Simulation summary

La-terminated La₂SiO₅(010) covered by Au(001) was studied in r²SCAN+rVV10 with HSE06 band edges, where its electron barrier equals 3.23 eV.

Pm-3n V3Si(100) on P-421m BaS3(001) was studied in r²SCAN+rVV10 with HSE06 band edges (remark: this method failed a lab check: a barrier's change between two metals on one substrate), where its electron barrier equals 0.46 eV and its hole barrier equals 1.99 eV.

Within r²SCAN+rVV10 with HSE06 band edges, I4/mcm FeSn2(110) on P-31m SrSb2O6(11-20) (remark: this method failed a lab check: a barrier's change between two metals on one substrate) is found to have an electron barrier of 1.09 eV and a hole barrier of 3.76 eV.

Within r²SCAN+rVV10 with HSE06 band edges, a WC-type MoP(101̄0) contact on monoclinic Sc₂Si₂O₇(110) (remark: this method failed a lab check: a barrier's change between two metals on one substrate) is found to have an electron barrier of 2.39 eV and a hole barrier of 4.00 eV.

Within r²SCAN+rVV10 with HSE06 band edges, a cubic Co₂MnGa(110) contact on cubic Ge(110) (remark: this method failed a lab check: a barrier's change between two metals on one substrate) is found to have an electron barrier of 0.464 eV and a hole barrier of 0.207 eV.

Within r²SCAN+rVV10 with HSE06 band edges, the Cd(101̄0)/ML WSe₂ contact (remark: this method failed a lab check: a barrier's change between two contacts, against spectra) is found to have an electron barrier of 0.658 eV and a hole barrier of 1.092 eV.

Within r²SCAN+rVV10 with HSE06 band edges, a tetragonal BaNb₇O₉(001) contact on cubic SrS(100) (remark: this method failed a lab check: a barrier's change between two metals on one substrate) is found to have an electron barrier of 1.55 eV and a hole barrier of 1.87 eV.

Within r²SCAN with HSE06 band edges, GdSi in contact with CdTe(001) (remark: this method failed a lab check: a barrier's change between two contacts on one III–V crystal; this method failed a lab check: a barrier's change between two nitrides or other such compounds on Si or Ge; 4f levels left out) is found to have an electron barrier of 0.37 eV and a hole barrier of 0.87 eV.